PbPt(SO4)2 in C2/m was studied in r2SCAN meta-GGA, where its occupation n_6s per Pb atom equals 2.0, its occupied Pb 6s band center relative to the valence band maximum equals -6.50 eV, its occupation n_6p per Pb atom equals 0.7, its occupied Pb 6p band center relative to the valence band maximum equals -5.55 eV, its occupation n_5d per Pt atom equals 8.4 and its occupied Pt 5d band center relative to the valence band maximum equals -1.35 eV. Within r2SCAN meta-GGA, wurtzite-kesterite Ag$_{2}$ZnSiS$_{4}$ is found to have an elastic tensor component C$_{46}$ of -0.7 GPa.